Calculated properties

| crystal | functional | work of separation W<sub>sep</sub> [J m-2] | smallest cross-interface atomic separation [angstrom] | interface dipole [eV] |
|---|---|---|---|---|
| NaBr(100) (Fm-3m)/CsCl(100) (Pm-3m) junction | r²SCAN+rVV10 | 0.285 | 2.65 | -0.269 |